* FeBaF4 (#36): r2SCAN+U mean spins with what they induce (Fe) 4 μB
* MnBaSiSe4 (#11): r2SCAN+rVV10 mean spins with what they induce (Mn) 5 μB
* NiMgO2 (#166): r2SCAN+U mean spins with what they induce (Ni) 2 μB
* CoBiLiF6 (#163): r2SCAN+U mean spins with what they induce (Co) 3 μB
* CrPtO2 (#166): r2SCAN mean spins with what they induce (Cr) 2.88 μB
* FeNiNa2F7 weberite: r2SCAN+U mean spins with what they induce (Ni) 2 μB, mean spins with what they induce (Fe) 5 μB
* MnBi2Cs2S5 (#62): r2SCAN mean spins with what they induce (Mn) 4.91 μB
* ZnMnWO6 (P42nm): r2SCAN+U mean spins with what they induce (Mn) 3 μB